Simulation summary

Within r2SCAN, LaCu$_{3}$O$_{6}$ (C2/m) is found to have a unit cell volume (40 atoms) of 486.4 Å³. Within r2SCAN, Ga$_{2}$NSb (Cm) is found to have a unit cell volume (16 atoms) of 319.0 Å³.